Crystal; Space group; Method; Result
Hf4AsN4Cl2; R-3m; r²SCAN+rVV10; unit cell volume (hexagonal axes, Z = 3) 530.6 Å³
Cd1 Pb1 S1 Se1; P63mc; PET-OMat-S (machine-learned potential); "unit cell volume 238.7 Å³; number of atoms in the cell 8"
Mg3 O5 Ti1; R-3m; r²SCAN+rVV10; "unit cell volume (hexagonal axes) 2203 Å³; number of formula units Z 24"
MgCd2Te3; Imm2; PET-OMAD-S (machine-learned potential); "unit cell volume 407.2 Å³; number of formula units Z 2"
hexagonal Li3P; -; PBE+D3; "unit cell volume 111.1 Å³; number of atoms in the cell 8"
SrNi2Si; R-3m; DFT (r2SCAN); "unit cell volume (hexagonal axes) 219.4 Å³; number of atoms in the cell 12"
In1 Na1 S1 Se1; R3m; hybrid DFT (HSE06); "unit cell volume (hexagonal axes) 269.9 Å³; number of atoms in the cell 12"
Al7 Ge8 In1 O28; P1; hybrid DFT (HSE06); "unit cell volume 519.2 Å³; number of formula units Z 1"